With r2SCAN meta-GGA, we obtain for the (20-1) surface plane of m-Nb12O29 (O (out of NbO) termination above Nb (out of NbO2), 2 O (out of NbO2), Nb (out of NbO) and 2 O) an outer atoms move out from slab middle (O) of 0.01 Å.
Calculations on Sn1 Te10 Zr4 [C2/m] with rev-vdW-DF2 yield a formation energy of -0.73 eV/atom.
With r2SCAN-L, we obtain for BiGaS3 [P21/m] a calculated smallest direct gap of 1.833 eV.
Calculations on Cu3 F12 K2 Rh1 [C2] with r2SCAN meta-GGA yield a distance to the next valence band of its spin of 0.01 eV.
Calculations on Co1 Ir1 Ni2 [Pmm2] with r2SCAN meta-GGA yield a field gradient Vzz (Co) of 1.40 ×10²¹ V/m², a quadrupole coupling size (Co) of 14.2 MHz and a highest NQR line (Co) of 2.96 MHz.
With r2SCAN meta-GGA, we obtain for La2PdCuGe2 [P-6m2] a lowest optical phonon at the zone centre (negative if imaginary) of 42.13 cm⁻¹.
With r2SCAN with HSE06 band edges, we obtain for S vacancy in IrPS [P213] (in the growth that favours it most) a formation energy with Fermi level at valence band top (charge +2) of 1.19 eV, a formation energy with Fermi level at valence band top (charge +1) of 2.00 eV, a formation energy with Fermi level at valence band top (charge 0) of 2.96 eV, a formation energy with Fermi level at valence band top (charge -1) of 5.05 eV and a formation energy with Fermi level at valence band top (charge -2) of 7.55 eV.
Calculations on Ag1 Ba1 S3 Sc1 [P21/m] with r2SCAN meta-GGA yield a hole mass (along b) of 0.40 m_e, a hole mass (at 20° from [101]) of 1.7 m_e and a hole mass (at 12° from [10−1]) of 3.6 m_e.
With r2SCAN+rVV10, we obtain for the interface between Au (111) and BN (110) (zinc blende type) a spacing of 2.87 Å.
With r2SCAN meta-GGA, we obtain for Al4 Mg2 Sr3 [C2/m] a plasma frequency of 2.91 eV, a rms Fermi velocity of 4.52 ×10⁵ m/s, a resistivity times mean free path of 28.1 ×10⁻¹⁶ Ω m², a lowest plasma frequency of 2.17 eV, a highest plasma frequency of 3.27 eV and a resistivity times mean free path along best axis of 22.2 ×10⁻¹⁶ Ω m².
With r2SCAN meta-GGA, we obtain for C6 Co1 N6 Y1 [P63/mmc] a rms displacement at 298 K (Y, c) of 0.085 Å, a rms displacement at 298 K (Y, perpendicular to c) of 0.088 Å, a rms displacement at 298 K (Co, c) of 0.081 Å, a rms displacement at 298 K (Co, perpendicular to c) of 0.090 Å, a rms displacement at 298 K (C, c) of 0.113 Å and a rms displacement at 298 K (C, perpendicular to c) of 0.129 Å.
Calculations on P1 Pt1 Sc1 [P-62m] with HSE06 hybrid DFT yield a calculated band gap of 0.00 eV.